Simulation summary

Si$_3$BAs$_5$ (space group C2/m, No. 12) | r2SCAN, harmonic | ratio of the frequencies just above and just below the lowest phonon gap in r2SCAN (1 for a gapless spectrum): 1.09 | ZPVE (r²SCAN): 51.2 meV atom⁻¹ | harmonic vibrational entropy at 298 K from r2SCAN: 231.3 J/(mol K)
LuCuSe$_2$ (space group P3m1, No. 156) | r2SCAN, harmonic | ratio of the frequencies just above and just below the lowest phonon gap in r2SCAN (1 for a gapless spectrum): 1 | ZPVE (r²SCAN): 24.1 meV atom⁻¹ | harmonic vibrational entropy at 298 K from r2SCAN: 158.8 J/(mol K)
MgZrN$_2$ (space group I4$_1$/amd, No. 141) | r2SCAN, harmonic | ratio of the frequencies just above and just below the lowest phonon gap in r2SCAN (1 for a gapless spectrum): 1 | ZPVE (r²SCAN): 68.1 meV atom⁻¹ | harmonic vibrational entropy at 298 K from r2SCAN: 68.0 J/(mol K)
γ-molybdenum monocarbide (MoC) (space group P-6m2, No. 187) | r2SCAN, harmonic | ratio of the frequencies just above and just below the lowest phonon gap in r2SCAN (1 for a gapless spectrum): 1.31 | ZPVE (r²SCAN): 81.2 meV atom⁻¹ | harmonic vibrational entropy at 298 K from r2SCAN: 26.6 J/(mol K) [measured: MoC (phase not stated): standard entropy = 36.7 J/(mol K) (298.15 K)]
BaMg2Sb2 (space group P-3m1) | r2SCAN, harmonic | ratio of the frequencies just above and just below the lowest phonon gap in r2SCAN (1 for a gapless spectrum): 1.37 | ZPVE (r²SCAN): 25.9 meV atom⁻¹ | harmonic vibrational entropy at 298 K from r2SCAN: 194.0 J/(mol K)
WMo$_2$C$_2$O$_2$ (space group R-3m, No. 166) | r2SCAN+rVV10, harmonic | ratio of the frequencies just above and just below the lowest phonon gap in r2SCAN (1 for a gapless spectrum): 1.21 | ZPVE (r²SCAN): 81.8 meV atom⁻¹ | harmonic vibrational entropy at 298 K from r2SCAN: 97.3 J/(mol K)
Al$_5$C$_3$N (space group P6$_3$/mmc, No. 194) | r2SCAN, harmonic | ratio of the frequencies just above and just below the lowest phonon gap in r2SCAN (1 for a gapless spectrum): 1 | ZPVE (r²SCAN): 89.4 meV atom⁻¹ | harmonic vibrational entropy at 298 K from r2SCAN: 110.7 J/(mol K)
tribarium silicate (Ba$_3$SiO$_5$) (space group I4/mcm, No. 140) | r2SCAN, harmonic | ratio of the frequencies just above and just below the lowest phonon gap in r2SCAN (1 for a gapless spectrum): 1.17 | ZPVE (r²SCAN): 57.1 meV atom⁻¹ | harmonic vibrational entropy at 298 K from r2SCAN: 248.4 J/(mol K)